Mg(ClO2)2 (C2)
functional: HSE06, on the structure from r²SCAN
high-frequency dielectric constant (HSE06): 2.54

BaHfF6 (R-3)
functional: HSE06, on the structure from r²SCAN
high-frequency dielectric constant (HSE06): 2.31

CaTa2O6 (P-31m)
functional: HSE06, on the structure from r²SCAN
high-frequency dielectric constant (HSE06): 3.74

Nb6Cd6O19Se2 (I-42d)
functional: HSE06, on the structure from r²SCAN
high-frequency dielectric constant (HSE06): 5.24